First-principles data

Formula & Symmetry & Theory & Gap slope with pressure [meV/GPa] & Calculated gap slope with log volume [eV] & Calculated least direct gap slope with log volume [eV] & Hydrostatic bulk modulus [GPa] \\
\hline
tetragonal Ba$_4$PbS$_5$ & I4 & r²SCAN+rVV10 & -78.1 & 3.54 & 2.15 & 45.3 \\